Simulation summary

[r2SCAN+U] K2PuCl6 (potassium plutonium chloride) (C2/m, No. 12): unit cell volume = 561.4 Å³, number of formula units Z = 2
[r2SCAN meta-GGA] FeCoIrGa intermetallic (F-43m, No. 216): unit cell volume (16 atoms) = 204.8 Å³
[r2SCAN+U] Sr2VMoO6 (Cmme): volume of the conventional unit cell (Z = 4) = 486.8 Å³, volume per atom = 12.17 Å³
[PET-MAD-S 1.6 (machine-learned potential)] PbSn intermetallic (I-4m2, No. 119): unit cell volume (4 atoms) = 121.0 Å³